DFT results

PBE0 run on Pb5S4Te in R-3m, +1% biaxial strain in the (11-20) plane finished: computed band gap = 1.4 eV
PBEsol run on Fe2O6Sr in P-31m (remark: not the ground state) finished: elastic constant C44 = 43.33 GPa, largest spin moment on one atom = 2.179 μB, Poisson's ratio (Hill average) = 0.316, longitudinal speed of sound in a polycrystal = 6.296 km/s, transverse speed of sound in a polycrystal = 3.266 km/s, elastic Debye temperature = 472.9 K
r2SCAN run on Y3Zn2Al in P4/mmm finished: bulk modulus = 66 GPa
r2SCAN run on AgIn3Y2 in P3m1 finished: shear modulus = 42.3 GPa, Young's modulus = 105 GPa, Poisson ratio = 0.24, density = 7.03 g/cm³, hydrostatic bulk modulus = 66.0 GPa, universal anisotropy index = 0.20
r2SCAN run on Pd6GeAs2 in P-62m finished: plasma frequency = 4.10 eV, rms Fermi velocity = 4.52 ×10⁵ m/s, resistivity times mean free path = 16.0 ×10⁻¹⁶ Ω m², lowest plasma frequency = 3.91 eV, highest plasma frequency = 4.20 eV, resistivity times mean free path along best axis = 15.2 ×10⁻¹⁶ Ω m²
r2SCAN run on La2Ir4CuGe3 in P-4m2 finished: bulk modulus = 161 GPa
r2SCAN run on Au3Al2 in R-3m, neutral Au interstitial, 35-atom cell, Au-rich finished: formation energy = 1.4 eV
MS-B86bl run on MnTe4Ti in P-3m1, at 2 GPa finished: density of states within about 0.2 eV of the Fermi level = 0.525 states/eV per atom, spin polarisation near the Fermi level = 33.31 %, largest spin moment on one atom = 3.283 μB
PBEsol run on PbS2Se3Sn4 in Imm2, at 1 GPa finished: lowest optical phonon at the zone centre (negative if imaginary) = -42.08 cm⁻¹
r2SCAN run on Li4Pu3Se8Zr in R-3m finished: magnetic moment = 1.0 μB per atom
r2SCAN run on C2GdKO6 in C2/c finished: rms displacement along one axis at 298 K (K) = 0.136 Å, rms displacement along one axis at 298 K (Gd) = 0.084 Å, rms displacement along one axis at 298 K (C) = 0.102 Å, rms displacement along one axis at 298 K (O) = 0.133 Å
r2SCAN+rVV10 run on Mg4MnSe5 in I-4 finished: vibrational free energy (50 K) = 34 meV/atom, vibrational free energy (100 K) = 29 meV/atom, vibrational free energy (200 K) = 10 meV/atom, vibrational free energy (298 K) = -19 meV/atom, vibrational free energy (600 K) = -152 meV/atom, vibrational free energy (1000 K) = -387 meV/atom
EAM (force field) run on Ti2Ag in I4/mmm, -1% uniaxial strain along [001] finished: lowest optical phonon at the zone centre (negative if imaginary) = 114.8 cm⁻¹
rVV10 run on TlIn3H4Se4 in P1 finished: lowest optical phonon at the zone centre (negative if imaginary) = 31.06 cm⁻¹
r2SCAN run on CoCr2Sc in Pmma finished: density = 5.98 g/cm³, energy above competing phases = 77 meV/atom, cohesive energy = 4.00 eV/atom, states at Fermi level = 0.28 per eV per atom
PBEsol run on Ge4SSe2Te in P4/mmm finished: shear modulus (Hill average) = 34.14 GPa, Young's modulus (Hill average) = 86.89 GPa, elastic constant C11 = 117.4 GPa, elastic constant C12 = 63.97 GPa, elastic constant C13 = 6.60 GPa, elastic constant C33 = 183.6 GPa
r2SCAN run on CaMnIrP2 in I-4m2, 193Ir Mössbauer spectrum finished: isomer shift against Ir metal (Ir) = -0.64 mm/s
r2SCAN run on LaO4Sc2 in Fd-3m finished: field gradient's asymmetry (O) = 0.00, quadrupole coupling size (O) = 1.49 MHz, highest NQR line (O) = 0.448 MHz
r2SCAN+rVV10 and r2SCAN run on half-Heusler LiMgBi in F-43m finished: electron Frohlich coupling = 0.182, electron polaron binding = 5.7 meV, electron polaron mass = 0.074 m_e, hole Frohlich coupling = 0.457, hole polaron binding = 14 meV, hole polaron mass = 0.47 m_e
r2SCAN with HSE06 band edges run on AlBeLa3S7 in P6_3, H_i finished: transition level above valence band (+1/-1) = 1.78 eV, transition level below conduction band (+1/-1) = 1.23 eV
HSE06+SOC run on Li8N2Te in I4_1md, holes finished: Seebeck coefficient at 900 K (doping 1e+18 per cm³) = 747 μV/K, Seebeck coefficient at 900 K (doping 1e+19 per cm³) = 549 μV/K, Seebeck coefficient at 900 K (doping 1e+20 per cm³) = 353 μV/K, Seebeck coefficient at 900 K (doping 1e+21 per cm³) = 172 μV/K
LDA run on EuIr2Si2 in I4/mmm finished: reflectance at 58.4 nm by TDDFT = 10.9 %, reflectance at 30.4 nm by TDDFT = 1.24 %, depth of absorption at 58.4 nm by TDDFT = 10.7 nm, depth of absorption at 30.4 nm by TDDFT = 20.2 nm
r2SCAN run on Ca4Pd2Pt in R-3m finished: wavelength (dip in reflectance) = 720 nm, reflectance (dip in reflectance) = 55 %
r2SCAN+rVV10 run on BN in P-6m2, at 300 K finished: median speed (heat carriers along the best direction) = 9.7 km/s, median lifetime (heat carriers along the best direction) = 6.8 ps
r2SCAN+SOC run on BaSbSe2F in P-1, holes (remark: The undoped crystal's own electrons and holes change the coefficient by 10 μV/K or more up to 10¹⁸ per cm³ at 900 K, and the second set's often at heavier doping and lower temperature too. Those values hang on the gap, and on giving electrons and holes the same relaxation time. r2SCAN usually makes a gap too narrow. HSE06 gives these bands a gap of 1.77 eV) finished: highest power factor over relaxation time (300 K) = 8.9 ×10¹⁰ W/(m K² s), highest power factor over relaxation time (600 K) = 14 ×10¹⁰ W/(m K² s), highest power factor over relaxation time (900 K) = 14 ×10¹⁰ W/(m K² s)
r2SCAN+SOC run on CaCuScSeTe2 in Cmcm (remark: The undoped crystal's own electrons and holes change the coefficient by 10 μV/K or more up to 10¹⁸ per cm³ at 600 K and up to 10¹⁹ at 900 K, and the second set's often at heavier doping and lower temperature too. Those values hang on the gap, and on giving electrons and holes the same relaxation time. r2SCAN usually makes a gap too narrow. HSE06 gives these bands a gap of 0.84 eV) finished: undoped carriers of each sign (300 K) = 2.7e+15 per cm³, undoped carriers of each sign (600 K) = 5.6e+17 per cm³, undoped carriers of each sign (900 K) = 4.8e+18 per cm³
r2SCAN run on zinc orthovanadate in Cmce finished: field gradient Vzz (V) = 0.97 ×10²¹ V/m², field gradient's asymmetry (V) = 0.86, quadrupole coupling size (V) = 1.22 MHz, highest NQR line (V) = 0.240 MHz
r2SCAN run on K2EuSi4O10F in P21/m finished: distance to the next valence band of its spin = 0.00 eV, distance to the valence top of the other spin = 0.91 eV
r2SCAN+rVV10 shifted to the HSE06 gap run on AuKTe3 in C2/c finished: refractive index at long wavelengths = 3.45, electronic permittivity = 11.9, refractive index at 589 nm = 4.14, birefringence at long wavelengths = 1.531, birefringence at 589 nm = 1.824, onset of direct absorption at 1 per μm = 1.32 eV
r2SCAN run on C15 W2Zr finished: shear modulus = 93.0 GPa, Young's modulus = 245 GPa, Poisson ratio = 0.32, density = 13.7 g/cm³, hydrostatic bulk modulus = 222 GPa, universal anisotropy index = 0.07; vs observed: density = 14.31 g/cm³ (Cu2Mg type)
r2SCAN+rVV10 run on Ba3SiO5(112) [I4/mcm]/CuGaS2(110) [I-42d] finished: work of separation = 0.684 J/m², shortest distance across = 1.81 Å, interface dipole = -1.78 eV
r2SCAN+rVV10 run on F5OSbTl2 in I4mm finished: hole mass (in the ab plane) = 0.96 m_e